{"compound": "Co3SrO6", "space_group": "C2/m, No. 12", "method": "r2SCAN+U", "bulk modulus B0 [GPa]": 123}
{"compound": "calcium ferrite-type MgAl2O4", "space_group": "Pnma", "system": "at 600 K", "method": "r2SCAN", "frequency at which the normalised accumulated lattice thermal conductivity for 100 nm crystallites reaches 50% [cm⁻¹]": 205, "frequency at which the normalised accumulated lattice thermal conductivity for 100 nm crystallites reaches 90% [cm⁻¹]": 479}
{"compound": "NbBi3O7", "space_group": "P-1, No. 2", "method": "r2SCAN", "remark": "has imaginary modes", "electronic dielectric constant": 6.11, "refractive index": 2.47, "double refraction": 0.057, "below-gap reflectance": 0.180, "electronic polarizability αe [Å³ per formula unit]": 24.7, "max. polar LO freq. [cm⁻¹]": 708}
{"compound": "(100) V4NiCuO12 surface", "space_group": "C2, No. 5", "system": "outermost layer 4 O, subsurface 2 V and O, from the bulk band edges", "method": "HSE06", "surface electron affinity χ [eV]": 6.24}
{"compound": "RhAsS", "space_group": "Pca21, No. 29", "method": "r2SCAN shifted to the HSE06 gap", "n∞": 3.82, "electronic dielectric constant": 14.6, "real part of the complex refractive index at 589 nm": 4.63, "double refraction at long wavelengths": 0.008, "589 nm birefringence": 0.047, "threshold energy for direct absorption of 1 per micrometer [eV]": 2.31}
{"compound": "PbLiNa2", "space_group": "F-43m, No. 216", "method": "PBEsol", "calculated E_gap [eV]": 0.00}
{"compound": "alpha-dimanganese trioxide", "space_group": "Pbca, No. 61", "method": "r2SCAN+U", "net magnetic moment μ [μB per atom]": 1.60}
{"compound": "AuLa6Se5", "space_group": "C2/m, No. 12", "method": "r2SCAN+rVV10", "La 5d partial density of states at the Fermi level per eV per La atom": 0.73, "La 4f partial density of states at the Fermi level per eV per La atom": 0.12, "Au 5d partial density of states at the Fermi level per eV per Au atom": 0.046, "Se 4p partial density of states at the Fermi level per eV per Se atom": 0.071}
{"compound": "SnNi3Ca2Ge", "space_group": "Pmma, No. 51", "method": "r2SCAN", "volume-normalised absorption cross-section of a small spherical particle in water over 400–700 nm [μm²/μm³]": 28, "volume-normalised absorption cross-section of a small spherical particle in water over 700–1350 nm [μm²/μm³]": 5.6}
{"compound": "La2TlK3O6", "space_group": "C2/m, No. 12", "method": "r2SCAN", "average QTAIM charge of K [e]": 0.81, "average QTAIM charge of Tl [e]": 1.43, "average QTAIM charge of La [e]": 2.07, "average QTAIM charge of O [e]": -1.34}
{"compound": "UNa2SiO6", "space_group": "P42/m, No. 84", "method": "r2SCAN", "mean Bader basin volume V_Bader of Na [Å³]": 8.9, "mean Bader basin volume V_Bader of U [Å³]": 14.6, "mean Bader basin volume V_Bader of Si [Å³]": 2.9, "mean Bader basin volume V_Bader of O [Å³]": 16.5}
{"compound": "Nb2NiS5", "space_group": "C2/m", "method": "HSE06", "largest sphere-integrated Ni moment magnitude [μB]": 0.92, "largest sphere-integrated Nb moment magnitude [μB]": 0.14}
{"compound": "LaRh2PtB", "space_group": "P4/mmm", "system": "on the lattice of YRh2PtB", "method": "r2SCAN", "near-Fermi-level density of states (DOS, window half-width ≈ 0.2 eV) [states/eV per atom]": 0.159}
{"compound": "Bi2Te2Se0.867S0.133", "space_group": "R-3m, No. 166", "system": "random solid solution", "method": "r2SCAN+rVV10", "E_form [eV per atom]": -0.34}
{"compound": "AlIrFeTi", "space_group": "F-43m, No. 216", "method": "r2SCAN", "elastic stiffness C11 [GPa]": 414, "elastic stiffness C12 [GPa]": 139, "elastic stiffness C44 [GPa]": 150}
{"compound": "Tl3LaO6", "space_group": "P21/m", "method": "r2SCAN", "average electron effective mass [m₀]": 0.20}